Computed values

Q: What does r2SCAN give for the (100) surface of Ru3Ir [Imm2] (5.4 Å film)?
A: The average distance from each atom to its closest neighbor is 2.522 Å, the distance between the top and bottom atomic planes of the slab is 3.849 Å and the shortest interatomic distance is 2.498 Å.

Q: What does PBEsol give for InBN2 [R3m] (on the lattice of GaBN2)?
A: The average distance from each atom to its closest neighbor is 1.608 Å and the average distance from the In site to its 4 nearest neighbors is 1.953 Å.

Q: What does r2SCAN give for Fe₂Rh₃Ge [P3̄m1] (lattice fixed to that of Fe₂Co₃Ge)?
A: The average distance from each atom to its closest neighbor is 2.423 Å and the Rh-site bond distance averaged over the first neighbor shell is 2.546 Å.

Task: estimate the rVV10 result for PtOF₃ [C2/m] (lattice fixed to that of NiOF₃).
Answer: average distance from each atom to its closest neighbor 1.840 Å and average distance from the Pt site to its 6 nearest neighbors 2.135 Å

Task: estimate the r2SCAN result for ordered Hg₀.₅Zn₀.₅Se [Pmc2₁] (lattice fixed to that of HgCdSe₂).
Answer: average distance from each atom to its closest neighbor 2.605 Å and average distance from the Zn site to its 4 nearest neighbors 2.569 Å

Task: estimate the HSE06 result for NiMoF₆ [R3̄] (uniaxial [0001] strain of +2.4%, laterally clamped).
Answer: average distance from each atom to its closest neighbor 1.962 Å, shortest Mo–neighbor distance in the first coordination shell 1.954 Å and maximum first-shell Mo–neighbour separation r_max 1.954 Å

Q: What does r2SCAN give for A15 V₃Pd (shear strain of +1.12% between the [001] and [110] directions)?
A: The average distance from each atom to its closest neighbor is 2.459 Å, the shortest V–neighbor distance in the first coordination shell is 2.390 Å and the maximum first-shell V–neighbour separation r_max is 2.948 Å.

Q: What does HSE06 give for NaLiZnS₂ [P3m1] (+1.5% biaxial strain parallel to (0001), zero out-of-plane strain)?
A: The average distance from each atom to its closest neighbor is 2.466 Å, the shortest S–neighbor distance in the first coordination shell is 2.320 Å and the maximum first-shell S–neighbour separation r_max is 2.563 Å.

Q: What does r2SCAN give for Mn4CoAl5 [P4/mmm] (+1% biaxial strain in the (001) plane, other dimensions held)?
A: The average distance from each atom to its closest neighbor is 2.586 Å, the shortest Mn–neighbor distance in the first coordination shell is 2.635 Å and the maximum first-shell Mn–neighbour separation r_max is 2.780 Å.

Q: What does r2SCAN+D3(BJ) give for Pt₃PdTe₈ [R3̄m] (lattice fixed to that of Pt₃PdSe₈)?
A: The average distance from each atom to its closest neighbor is 2.638 Å and the average distance from the Te site to its 3 nearest neighbors is 2.640 Å.

Task: estimate the r2SCAN result for VPd₂ [Immm] (uniaxial [001] strain of -2.4%, laterally clamped).
Answer: average distance from each atom to its closest neighbor 2.650 Å, shortest V–neighbor distance in the first coordination shell 2.672 Å and maximum first-shell V–neighbour separation r_max 2.722 Å

Task: estimate the PBEsol result for HfFeBC [P4/nmm] (+4.5% biaxial strain parallel to (001), zero out-of-plane strain) (remark: not the ground state).
Answer: average distance from each atom to its closest neighbor 1.853 Å, shortest Hf–neighbor distance in the first coordination shell 2.183 Å and maximum first-shell Hf–neighbour separation r_max 2.436 Å

Q: What does r2SCAN give for Pb2SnSe3 [Immm] (on the lattice of Pb2SnS3)?
A: The average distance from each atom to its closest neighbor is 2.937 Å and the average distance from the Se site to its 6 nearest neighbors is 2.962 Å.

Task: estimate the r2SCAN result for Rb₂YSbTe₄ [P2/m] (lattice fixed to that of K₂YSbTe₄).
Answer: average distance from each atom to its closest neighbor 3.198 Å and average distance from the Rb site to its 6 nearest neighbors 3.557 Å

Q: What does PBEsol give for a (001) film of MgRhZn (roughly 14 angstroms thick, using the ordered phase's crystallographic axes, outermost magnesium atoms replaced by silver)?
A: The average distance from each atom to its closest neighbor is 2.571 Å, the vertical height h between the lowest and highest atoms is 10.99 Å and the separation between a replacement atom and the closest atom in the rest of the thin film is 2.677 Å.

Q: What does r2SCAN give for TaV₂Si₆ [C222] (lattice fixed to that of TaNb₂Si₆)?
A: The average distance from each atom to its closest neighbor is 2.562 Å and the average distance from the V site to its 10 nearest neighbors is 2.691 Å.

Task: estimate the r2SCAN result for Al₅N₃PAs [Imm2] (+1% biaxial strain parallel to (010), zero out-of-plane strain).
Answer: average distance from each atom to its closest neighbor 2.077 Å, shortest As–neighbor distance in the first coordination shell 2.356 Å and maximum first-shell As–neighbour separation r_max 2.364 Å

Task: estimate the PBEsol result for CoNi₄Ru₂Al₄ [P3m1] (shear strain of +0.75% between the [112̄0] and [11̄00] directions).
Answer: average distance from each atom to its closest neighbor 2.407 Å, shortest Ni–neighbor distance in the first coordination shell 2.418 Å and maximum first-shell Ni–neighbour separation r_max 2.888 Å

Task: estimate the PBEsol result for Re₅Ga [Cmmm] (lattice fixed to that of Mn₅Ga).
Answer: average distance from each atom to its closest neighbor 2.428 Å and Re-site bond distance averaged over the first neighbor shell 2.576 Å

Task: estimate the HSE06 result for a (100)-oriented surface of NaCuF₃ [Pnma] (5.6 Å thick layer).
Answer: average distance from each atom to its closest neighbor 1.950 Å, distance between the top and bottom atomic planes of the slab 4.659 Å and shortest interatomic distance 1.839 Å

Q: What does PBEsol give for tetragonal ZnF₂ (remark: doubtful)?
A: The average distance from each atom to its closest neighbor is 2.028 Å.

Task: estimate the r2SCAN result for ordered In₀.₅Ga₀.₅P₀.₅As₀.₅ [P3m1] (lattice fixed to that of InAlPAs).
Answer: average distance from each atom to its closest neighbor 2.436 Å and average distance from the Ga site to its 4 nearest neighbors 2.459 Å

Task: estimate the r2SCAN result for HfAu4 [I4/m] (on the lattice of TiAu4).
Answer: average distance from each atom to its closest neighbor 2.820 Å and average distance from the Hf site to its 12 nearest neighbors 2.872 Å

Q: What does HSE06 give for Pb4ZnSe5 [R-3m] (on the lattice of Pb4CdSe5)?
A: The average distance from each atom to its closest neighbor is 3.008 Å and the average distance from the Zn site to its 6 nearest neighbors is 2.829 Å.